| Crystal | Space group | Case | Method | Lowest optical phonon frequency at Γ (imaginary shown as negative) [cm^-1] |
|---|---|---|---|---|
| Li5CuO4 | C2/m, monoclinic | (100) biaxial strain, ε = -1.5% | r2SCAN meta-GGA | 253.1 |
| Ga2AlPSb2 | P3m1, trigonal | (10-10) biaxial strain, ε = +2% | DFT (PBEsol) | 44.07 |
| ordered CaAuP0.5Sb0.5 | P3m1, trigonal | P = 4 GPa | HSE06 hybrid DFT | 57.63 |
| Hf3InN | Pm-3m, cubic | - | r2SCAN meta-GGA | 47.62 |
| IrNiCu | I4mm, tetragonal | P = 7.5 GPa | PET-OMat-S (machine-learned potential) | 145.6 |
| ordered In0.25Ga0.75As0.5Sb0.5 | Amm2, orthorhombic | P = 8 GPa | DFT (PBEsol) | 11.66 |
| Ba2Tl2O5 | Ima2 | +1.2% biaxial strain in the (001) plane | PET-MAD-S 1.6 (machine-learned potential) | -128.9 |
| Sc2H2IBr3 | P3m1, trigonal | - | PET-MAD-S 1.6+D3(BJ) (machine-learned potential) | 21.90 |